Calculated properties

According to r²SCAN, GaIr$_{3}$La$_{6}$ [P2$_{1}$/m] has a M$_{tot}$ per f.u. of 0.00 Bohr magnetons. According to r²SCAN, MgB [R-3m] has a M$_{tot}$ per f.u. of 0.00 Bohr magnetons. At the r²SCAN level, cubic perovskite rubidium tin iodide shows a M$_{tot}$ per f.u. of 0.00 Bohr magnetons. According to HSE, AgLiNaSb [F$\bar{4}$3m] has a M$_{tot}$ per f.u. of 0.00 Bohr magnetons.